r²SCAN+U run on CoZnTeO6 (P-31c) finished: upper limit of the phonon spectrum = 720 cm-1, highest longitudinal-optic mode frequency at the Brillouin zone centre = 711 cm-1, ⟨ωph⟩ = 401 cm-1, ΘD from the first moment of the phonon DOS = 770 K, largest phonon band gap = 20 cm-1, zero-point energy correction = 74.7 meV/atom
DFT-r2SCAN run on AsAl4B3N8 (P3m1) finished: conduction-band effective mass = 0.74 m_e